First-principles data

r²SCAN+rVV10 gives K$_5$InBr$_6$ (potassium indium bromide) (space group #12) a formation energy relative to the convex hull of 13 meV atom⁻¹, an atomization energy per atom of 3.11 eV/atom and a density of 3.12 g/cm3.
r²SCAN+U gives NaMnVO4 (space group Cmcm) a formation energy relative to the convex hull of 0.0 meV atom⁻¹ and a density of 3.67 g/cm3.
r²SCAN+rVV10 gives RbSrScCl$_6$ (rubidium strontium scandium chloride) (space group #163) a formation energy relative to the convex hull of 51 meV atom⁻¹, an atomization energy per atom of 4.24 eV/atom and a density of 2.48 g/cm3.
r²SCAN+rVV10 predicts that C13H17ClN4O4 (space group P21) has a formation energy relative to the convex hull of 243 meV atom⁻¹, an atomization energy per atom of 4.68 eV/atom and a density of 1.60 g/cm3.
r2SCAN gives AgCd$_2$WO$_6$ (silver cadmium tungsten oxide) (space group #12) a formation energy relative to the convex hull of 82 meV atom⁻¹, an atomization energy per atom of 4.45 eV/atom, a density of 7.79 g/cm3 and a SOC-corrected formation energy of -1.441 eV/atom.
r²SCAN+U predicts that YBiFe$_2$O$_6$ (yttrium bismuth iron oxide) (space group #146) has a formation energy relative to the convex hull of 41 meV atom⁻¹, a density of 6.97 g/cm3 and a SOC-corrected formation energy of -2.116 eV/atom.
r²SCAN+rVV10 gives C$_{15}$H$_{14}$FNO$_2$ (space group #2) a formation energy relative to the convex hull of 218 meV atom⁻¹, an atomization energy per atom of 5.05 eV/atom and a density of 1.44 g/cm3.
r²SCAN+rVV10 gives Ba$_4$Te$_3$Br$_2$ (space group #12) a formation energy relative to the convex hull of 90 meV atom⁻¹, an atomization energy per atom of 4.32 eV/atom, a density of 4.38 g/cm3 and a SOC-corrected formation energy of -2.166 eV/atom.
r²SCAN+rVV10 predicts that C12H16Cl3Cu3N4 (space group P-1) has a formation energy relative to the convex hull of 209 meV atom⁻¹, an atomization energy per atom of 4.52 eV/atom and a density of 2.13 g/cm3.
r²SCAN+rVV10 predicts that CaS$_2$O$_3$·6H$_2$O (space group #2) has a formation energy relative to the convex hull of 12 meV atom⁻¹, an atomization energy per atom of 3.88 eV/atom and a density of 1.98 g/cm3. When it is measured, the density is 1.872 g/cm³ (triclinic).
r2SCAN predicts that CsCuF4 (space group I4/mcm) has a formation energy relative to the convex hull of 62 meV atom⁻¹, an atomization energy per atom of 3.49 eV/atom and a density of 3.84 g/cm3.
r²SCAN+rVV10 predicts that C$_{13}$H$_{19}$NO$_4$S (space group #4) has a formation energy relative to the convex hull of 197 meV atom⁻¹, an atomization energy per atom of 4.57 eV/atom and a density of 1.53 g/cm3.
r2SCAN gives Ba3PdSn2O9 (space group P-3m1) a formation energy relative to the convex hull of 57 meV atom⁻¹, an atomization energy per atom of 4.96 eV/atom, a density of 7.24 g/cm3 and a SOC-corrected formation energy of -2.138 eV/atom.
r²SCAN+rVV10 predicts that CsSrAsS$_4$ (space group #11) has a formation energy relative to the convex hull of 0.0 meV atom⁻¹, an atomization energy per atom of 3.83 eV/atom and a density of 3.44 g/cm3.
r²SCAN+rVV10 gives NaBC$_6$H$_3$F$_5$ (space group #4) a formation energy relative to the convex hull of 727 meV atom⁻¹, an atomization energy per atom of 4.80 eV/atom and a density of 1.96 g/cm3.
r²SCAN+U gives Cu$_2$In$_2$O$_5$ (copper indium oxide) (space group #13) a formation energy relative to the convex hull of 10 meV atom⁻¹ and a density of 6.77 g/cm3.
r2SCAN predicts that K$_2$EuBe$_2$F$_8$ (potassium europium beryllium fluoride) (space group #166) has a formation energy relative to the convex hull of 0.0 meV atom⁻¹, an atomization energy per atom of 4.99 eV/atom and a density of 3.90 g/cm3.
r²SCAN+rVV10 gives RbYZnBr6 (space group P312) a formation energy relative to the convex hull of 55 meV atom⁻¹, an atomization energy per atom of 3.45 eV/atom and a density of 3.80 g/cm3.
r²SCAN+U predicts that CuNiF4 (space group Cmmm) has a formation energy relative to the convex hull of 18 meV atom⁻¹ and a density of 4.93 g/cm3.
r2SCAN gives Sr3Zn2O4Cl2 (space group I4/mmm) a formation energy relative to the convex hull of 60 meV atom⁻¹, an atomization energy per atom of 4.45 eV/atom and a density of 4.83 g/cm3.
r²SCAN+U+rVV10 gives lepidocrocite (FeO(OH)) (space group #36) a formation energy relative to the convex hull of 31 meV atom⁻¹ and a density of 4.01 g/cm3. As measured, it has a density of 3.961 g/cm³ (lepidocrocite, X-ray).
r²SCAN+U predicts that rhodonite (CaMn$_4$Si$_5$O$_{15}$) has a formation energy relative to the convex hull of 0.0 meV atom⁻¹ and a density of 3.60 g/cm3. In experiments on CaMn4Si5O15 (P-1), the density is 3.67 g/cm³ (rhodonite, single crystal).
r²SCAN+rVV10 gives NaTl$_4$I$_5$ (sodium thallium iodide) (space group #71) a formation energy relative to the convex hull of 24 meV atom⁻¹, an atomization energy per atom of 2.63 eV/atom, a density of 6.09 g/cm3 and a SOC-corrected formation energy of -0.781 eV/atom.
r2SCAN predicts that NaAgSe (space group Pnma) has a formation energy relative to the convex hull of 0.0 meV atom⁻¹, an atomization energy per atom of 2.91 eV/atom and a density of 5.45 g/cm3.